Calculations on orthorhombic MgCdZn3Se5 (#44) with hybrid DFT (HSE06) yield a volume of the unit cell of 496.4 Å³ and a number of formula units Z of 2. Calculations on α-Si3N4 (P31c) with GFN1-xTB (tight binding) yield a volume of the unit cell of 320.0 Å³ and a number of atoms in the cell of 28. With MACE-MPA-0 (machine-learned potential), we obtain for hexagonal ZrSiC2 (#186) a volume of the unit cell (8 atoms) of 108.1 Å³ and a volume per atom of 13.51 Å³. With vdW-DF-cx, we obtain for monoclinic PtSSe (#12) a volume of the unit cell of 252.9 Å³ and a number of atoms in the cell of 12. Calculations on CdZrPbO5 (P-1) with SevenNet-0 (machine-learned potential) yield a volume of the unit cell of 231.2 Å³, a number of atoms in the cell of 16 and a volume per atom of 14.45 Å³. Calculations on CsTaF6 (R-3m) with DFT (PBEsol) yield a volume of the unit cell (hexagonal axes, Z = 3) of 467.3 Å³. Calculations on hexagonal Ba2Ag2AsSb (#187) with r²SCAN+SOC yield a volume of the unit cell of 179.2 Å³ and a number of formula units Z of 1. Calculations on triclinic As16S17 (#1) with r²SCAN+rVV10 yield a volume of the unit cell (Z = 1) of 861.3 Å³. With MS2, we obtain for L10 PtZn a volume of the unit cell (Z = 1) of 27.76 Å³ and a volume per atom of 13.88 Å³. With PBE+D3(BJ), we obtain for rhombohedral Na3LiI4 (#166) a volume of the unit cell (hexagonal axes, 24 atoms) of 735.1 Å³ and a volume per atom of 30.63 Å³. With DFT (PBEsol), we obtain for tetragonal ZrNi2B2 (#139) a volume of the unit cell (10 atoms) of 101.4 Å³. Calculations on tetragonal ZrS2 (#137) with optB86b-vdW yield a volume of the unit cell (6 atoms) of 166.1 Å³ and a volume per atom of 27.69 Å³. With hybrid DFT (HSE06), we obtain for YNbP2 (R-3m) a volume of the unit cell (hexagonal axes, Z = 3) of 223.5 Å³. With DFT (PBEsol), we obtain for rhombohedral GaCr12N6 (#148) a volume of the unit cell (hexagonal axes, 57 atoms) of 539.8 Å³. Calculations on w-BAs with optB88-vdW yield a volume of the unit cell (4 atoms) of 57.40 Å³. With DFT (r2SCAN), we obtain for rhombohedral KInBr3 (#146) a volume of the unit cell (hexagonal axes) of 1097 Å³, a number of formula units Z of 6 and a volume per atom of 36.56 Å³. Calculations on Zr3Nb2Ge3 (P63/mcm) with DFT (r2SCAN) yield a volume of the unit cell (16 atoms) of 297.6 Å³. With DFT (r2SCAN), we obtain for trigonal V4Fe3Ru2 (#164) a volume of the unit cell (9 atoms) of 115.2 Å³ and a volume per atom of 12.80 Å³. With GFN1-xTB (tight binding), we obtain for rhombohedral Si7C3 (#160) (remark: doubtful: it relaxed to a cell whose proportions differ from the given one's by over 8%) a volume of the unit cell (hexagonal axes, 30 atoms) of 453.4 Å³. Calculations on tetragonal Ni2AuIn (#123) with DFT (r2SCAN) yield a volume of the unit cell (4 atoms) of 57.44 Å³. Calculations on Na4Lu(CO3)3F (Cc) with DFT (r2SCAN) yield a volume of the unit cell (144 atoms) of 1706 Å³ and a volume per atom of 11.85 Å³. With rVV10, we obtain for rhombohedral AlGaSnI6 (#146) a volume of the unit cell (hexagonal axes, 27 atoms) of 1092 Å³ and a volume per atom of 40.46 Å³. Calculations on 9R-ZnS (#160) with PET-MAD-S 1.6 (machine-learned potential) yield a volume of the unit cell (hexagonal axes) of 352.9 Å³, a number of atoms in the cell of 18 and a volume per atom of 19.61 Å³. With hybrid DFT (HSE06), we obtain for hexagonal FrZnAs (#187) a volume of the unit cell (Z = 1) of 96.45 Å³ and a volume per atom of 32.15 Å³. Calculations on Ti2TaVSi4 (Pmm2) with PET-OMat-S (machine-learned potential) yield a volume of the unit cell (Z = 1) of 118.1 Å³. Calculations on monoclinic Ge2Si3 (#12) with DFT (PBEsol) yield a volume of the unit cell of 423.3 Å³ and a number of formula units Z of 4. Calculations on trigonal ZnSnS (#156) with DFT (LDA) yield a volume of the unit cell of 57.98 Å³ and a number of atoms in the cell of 3. With DFT (PBEsol), we obtain for rhombohedral Pt3TeSe3S2 (#146) a volume of the unit cell (hexagonal axes) of 543.4 Å³, a number of atoms in the cell of 27 and a volume per atom of 20.13 Å³. Calculations on rhombohedral In2ZrI6 (#148) with r²SCAN+rVV10 yield a volume of the unit cell (hexagonal axes) of 1078 Å³ and a number of atoms in the cell of 27. Calculations on tetragonal NbCo2Ni (#123) with r²SCAN+rVV10 yield a volume of the unit cell of 47.64 Å³, a number of formula units Z of 1 and a volume per atom of 11.91 Å³. Calculations on tetragonal Y6PbSn (#123) with SevenNet-l3i5 (machine-learned potential) yield a volume of the unit cell of 230.8 Å³, a number of atoms in the cell of 8 and a volume per atom of 28.85 Å³. With PET-MAD-S 1.6 (machine-learned potential), we obtain for tetragonal AuTlTe2 (#119) a volume of the unit cell (8 atoms) of 247.4 Å³.